First-principles data

Formula & Space group & Method & Remark & Result \\
\hline
strontium magnesium fluoride & P2$_{1}$ & optB86b-vdW & - & unit cell volume (72 atoms) 961.9 Å³; volume per atom 13.36 Å³ \\
VSnSe4 & P2/m & PBE+D3(BJ) & - & unit cell volume (Z = 1) 134.1 Å³; volume per atom 22.35 Å³ \\
Ga$_{4}$InP$_{2}$As$_{3}$ & Imm2 & PET-OMat-S (machine-learned potential) & - & conventional cell volume 472.4 Å³; number of formula units Z 2 \\
intermetallic PdAuSn$_{8}$ & C222 & PBEsol & - & unit-cell volume (Z = 2) 483.5 Å³ \\
cadmium mercury beryllium telluride CdHgBe$_{2}$Te$_{4}$ & P3m1 & PBEsol & - & unit cell volume 222.9 Å³; number of atoms in the cell 8 \\
calcium magnesium selenide CaMgSe$_{2}$ & R-3m & PBEsol & - & cell volume (hexagonal axes, 12 atoms) 272.5 Å³ \\
intermetallic YbAu$_{3}$ & Pmmn & r2SCAN & doubtful & cell volume (8 atoms) 156.8 Å³ \\
BiSc$_{2}$O$_{4}$I & P4/mmm & MACE-MPA-0 (machine-learned potential) & - & unit cell volume 153.9 Å³; number of formula units Z 1 \\
tantalum niobium carbide TaNbC & P3m1 & PET-OMAD-S (machine-learned potential) & - & unit cell volume (Z = 5) 205.6 Å³ \\
intermetallic Ti$_{2}$Co & I4/mmm & MACE-MPA-0 (machine-learned potential) & - & volume of the conventional unit cell (6 atoms) 86.30 Å³ \\
intermetallic Ta$_{2}$AuCu & Pmmm & WC & - & unit cell volume 63.76 Å³; number of atoms in the cell 4 \\
intermetallic LaZn$_{2}$ & Fd-3m & r2SCAN & - & unit-cell volume 500.6 Å³; number of atoms in the cell 24 \\